## La5Sn3As (P63/mcm)
r2SCAN results
unit-cell volume: 590.6 Å³
number of atoms in the cell: 18
volume per atom: 32.81 Å³

## PdNi6Cu2Sn3 (P-3m1)
r2SCAN results
unit-cell volume (Z = 1): 158.7 Å³

## HfZrAg3 (P4/nmm)
r2SCAN results
unit-cell volume (Z = 2): 190.5 Å³

## GaAlN2 (R3m)
PBEsol results
unit-cell volume (hexagonal axes): 131.2 Å³
number of formula units Z: 3

## SnTiSe2Te2 (P3m1)
rev-vdW-DF2 results
unit-cell volume (Z = 1): 161.5 Å³

## V5Ga2Sn (Fmmm)
PBE results
unit-cell volume (64 atoms): 953.0 Å³
volume per atom: 14.89 Å³

## Cd2SeS (Cm)
Stillinger-Weber (force field) results
unit-cell volume: 419.7 Å³
number of atoms in the cell: 16

## GaAl2As3 (P-3m1)
PET-OMat-S (machine-learned potential) results
unit-cell volume (12 atoms): 228.2 Å³
volume per atom: 19.01 Å³

## Pb6SeS2Te3 (P31m)
PBE results
unit-cell volume (Z = 1): 477.1 Å³

## Ti2ZrMoSe8 (P2/m)
r2SCAN+rVV10 results
remark: doubtful
unit-cell volume: 275.0 Å³
number of formula units Z: 1

## RbKIn2Sb2H2 (Pm)
HSE06 results
unit-cell volume: 241.4 Å³
number of formula units Z: 1
volume per atom: 30.17 Å³

## LiYSSe (R3m)
LDA results
unit-cell volume (hexagonal axes): 243.2 Å³
number of atoms in the cell: 12

## MnInAl2 (I4/mmm)
PBEsol results
unit-cell volume: 124.9 Å³
number of formula units Z: 2
volume per atom: 15.62 Å³

## SrMg2N2 (P-3m1)
r2SCAN results
unit-cell volume (5 atoms): 71.70 Å³
volume per atom: 14.34 Å³

## AlIn5As6 (P31m)
PBEsol results
unit-cell volume (12 atoms): 326.8 Å³

## CPb3 (P-4m2)
PET-MAD-S 1.6 (machine-learned potential) results
unit-cell volume: 110.8 Å³
number of formula units Z: 1
volume per atom: 27.70 Å³

## VReCl6 (P-31c)
r2SCAN+U+rVV10 results
unit-cell volume: 365.1 Å³
number of formula units Z: 2

## RbAuO2 (Cmcm)
r2SCAN results
unit-cell volume: 346.2 Å³
number of formula units Z: 4

## LiTlSe (P4/nmm)
r2SCAN+rVV10 results
unit-cell volume (6 atoms): 141.6 Å³

## rhombohedral BTO (R3m)
PBEsol results
unit-cell volume (hexagonal axes, Z = 3): 190.3 Å³

## ZrHfNbN3 (Imm2)
PBEsol results
unit-cell volume: 134.5 Å³
number of atoms in the cell: 12
volume per atom: 11.21 Å³

## BiMoN3 (Ama2)
BEEF-vdW results
unit-cell volume (Z = 4): 321.2 Å³

## selenium (R-3)
r2SCAN+rVV10 results
unit-cell volume (hexagonal axes, 18 atoms): 489.4 Å³

## RbGeCl3 (Amm2)
HSE06 results
unit-cell volume (20 atoms): 599.0 Å³
volume per atom: 29.95 Å³